DFT results

| formula | symmetry | case | functional | result |
|---|---|---|---|---|
| La5Ag | No. 123 | - | PET-OMat-S (machine-learned potential) | shear modulus (Hill average) 15.20 GPa; Young's modulus (Hill average) 38.30 GPa; elastic constant C11 46.79 GPa; elastic constant C12 12.83 GPa; elastic constant C13 21.36 GPa; elastic constant C33 34.63 GPa |
| palladium monosilicide | No. 221 | at 3 GPa | PET-MAD-S 1.6 (machine-learned potential) | shear modulus (Hill average) 31.48 GPa; Young's modulus (Hill average) 89.13 GPa; enthalpy relative to the Pnma structure 287.9 meV/atom; Poisson's ratio (Hill average) 0.415; longitudinal speed of sound in a polycrystal 5.157 km/s; transverse speed of sound in a polycrystal 1.961 km/s |